crystal & symmetry & method & remark & result \\
\hline
ordered Hf$_{0.5}$Zr$_{0.5}$Se$_{0.5}$S$_{2.5}$ & Pm, #6 & DFT (LDA) & doubtful: it includes the strain energy of another functional's geometry & E$_f$ -1.36 eV per atom \\
ordered LaPt$_2$Sn$_{0.5}$Ge$_{1.5}$ & P$\bar{4}$m2, #115 & DFT-r2SCAN & - & number of 5d electrons per lanthanum atom in filled states 2.1; lanthanum 5d band centre (filled states only, Fermi level at zero) -2.77 eV; number of 4f electrons per lanthanum atom in filled states 0.2; lanthanum 4f band centre (filled states only, Fermi level at zero) -2.19 eV; number of 5d electrons per platinum atom in filled states 9.0; platinum 5d band centre (filled states only, Fermi level at zero) -3.78 eV \\